According to r²SCAN, YbCu4In [F-43m] has a formation enthalpy of -0.3 eV atom⁻¹.